Simulation summary

Compound  Symmetry  Functional  Lowest optical phonon frequency at Γ (imaginary shown as negative) [cm-1]
ZrTaW2Ge2  No. 99  PET-OMat-S (machine-learned potential)  76.43
SbGaN2  No. 160  DFT-PBEsol  -51.21